When CaPdP2O7 (space group Imma) is calculated with r²SCAN, the isochoric specific heat capacity (298 K) is 0.562 J/g·K. We ran r²SCAN on Li2Ti6O13 (space group C2/m) and found that its isochoric specific heat capacity (298 K) is 0.754 J/g·K. We ran r2SCAN+rVV10 on double perovskite cesium sodium yttrium chloride and found that its isochoric specific heat capacity (298 K) is 0.405 J/g·K. We ran r²SCAN on cuprous oxide (Cu2O) (space group Pn-3m, #224) and found that its isochoric specific heat capacity (298 K) is 0.430 J/g·K. We ran r2SCAN+rVV10 on Rb3AsSe4 (space group Pnma, #62) and found that its isochoric specific heat capacity (298 K) is 0.298 J/g·K. When Ba2Sr2Bi2O (space group I4/mmm) is calculated with r2SCAN+rVV10, the isochoric specific heat capacity (298 K) is 0.191 J/g·K. We ran r²SCAN on BaBPO5 (space group P3121) and found that its isochoric specific heat capacity (298 K) is 0.472 J/g·K. When Li5NBr2 (space group Immm, #71) is calculated with r²SCAN, the isochoric specific heat capacity (298 K) is 0.785 J/g·K.